Calculated properties

* CaGa2 [P6_3/mmc, No. 194]: PBE density of states within about 0.4 eV of the Fermi level 0.167 states/eV per atom